## Cu₂WTi₃ (P4/mmm)
DFT (r2SCAN) results
total magnetic moment per atom: 0.00 μB/atom

## Cu₃Ag₄Co (P3m1), under biaxial strain of -1.5% in the (101̄0) plane
DFT (r2SCAN) results
total magnetic moment per atom: 0.24 μB/atom

## WTiC₂ (R3̄m)
DFT (r2SCAN) results
total magnetic moment per atom: 0.00 μB/atom

## Au₃Cu₂Ti (P4/mmm)
DFT (r2SCAN) results
total magnetic moment per atom: 0.16 μB/atom

## IrCo₃Ti₄ (R3̄m)
DFT (r2SCAN) results
total magnetic moment per atom: 0.45 μB/atom

## CuPd₈Fe₂ (C2/m)
DFT (r2SCAN) results
total magnetic moment per atom: 0.82 μB/atom

## MoMnN₂ (P6₃/mmc)
DFT (r2SCAN) results
total magnetic moment per atom: 0.00 μB/atom

## Fe₃Sr₃Si₂SbO₁₄ (P321), UUD spin structure
LDA+U results
total magnetic moment per atom: 0.22 μB/atom

## rhombohedral GdOF
DFT (r2SCAN) results
total magnetic moment per atom: 0.00 μB/atom

## CdGdCsSe₃ (Cmcm)
r2SCAN+D3 results
remark: in its own antiferromagnetic order
total magnetic moment per atom: 0.00 μB/atom

## FeRhPt2 (P4/mmm)
DFT (r2SCAN) results
total magnetic moment per atom: 1.27 μB/atom

## In₂Y₅O₂ (Imma)
DFT (r2SCAN) results
total magnetic moment per atom: 0.00 μB/atom

## MnZrGe (P6̄2m), UUD spin structure
MS-PBEl results
total magnetic moment per atom: 0.32 μB/atom

## HfU₃Sb₅ (P6₃/mcm)
r2SCAN+rVV10 results
total magnetic moment per atom: 0.00 μB/atom

## CoZnS₂ (P4̄m2)
vdW-DF2 results
total magnetic moment per atom: 0.00 μB/atom

## Cu₂CsF₆ (I4₁/amd)
r2SCAN+rVV10 results
total magnetic moment per atom: 0.00 μB/atom

## UCa₂O₅ (P2₁/c)
HSEsol results
total magnetic moment per atom: 0.00 μB/atom

## CoCu₂O₄ (Fd3̄m)
r2SCAN+U+rVV10 results
total magnetic moment per atom: 0.14 μB/atom

## Fe₁₇Mn₁₂ (I4̄3m)
DFT (r2SCAN) results
total magnetic moment per atom: 1.58 μB/atom

## ZrPaCrO₆ (P3̄1c)
r2SCAN+U results
total magnetic moment per atom: 0.33 μB/atom

## Fe2CoPtNi2 (P4mm), -2.4% biaxial strain in the (110) plane, other dimensions held
PBEsol+SOC results
total magnetic moment per atom: 1.41 μB/atom

## Pa₂Cs₂Se₅ (Cmce)
r2SCAN+rVV10 results
total magnetic moment per atom: 0.00 μB/atom

## BaCu₄TiO₁₇P₄ (P42₁2)
DFT (r2SCAN) results
total magnetic moment per atom: 0.00 μB/atom

## Cr2Ni6Rh (Fmmm)
DFT (r2SCAN) results
total magnetic moment per atom: 0.35 μB/atom

## CuMgBeInTe4 (Pc)
r2SCAN+rVV10 results
total magnetic moment per atom: 0.00 μB/atom

## OsEr (Pm3̄m)
DFT (PBEsol) results
remark: 4f moments left out
total magnetic moment per atom: 0.00 μB/atom

## MgFeIrSn (F-43m)
MS-B86bl results
total magnetic moment per atom: 0.48 μB/atom

## Sr4ScO5 (P-3m1)
DFT (r2SCAN) results
total magnetic moment per atom: 0.00 μB/atom

## ReTe₂Cl₁₂ (P1̄), uniaxially strained by -2.4% along [001]
rev-vdW-DF2 results
total magnetic moment per atom: 0.20 μB/atom

## Bi₂PtMnO₈ (Cmmm)
DFT (r2SCAN) results
total magnetic moment per atom: 0.27 μB/atom

## Ga₁₂BaO₁₉ (P6₃mc)
DFT (r2SCAN) results
total magnetic moment per atom: 0.00 μB/atom

## Ni₉VY₂ (P4/mmm)
DFT (r2SCAN) results
total magnetic moment per atom: 0.00 μB/atom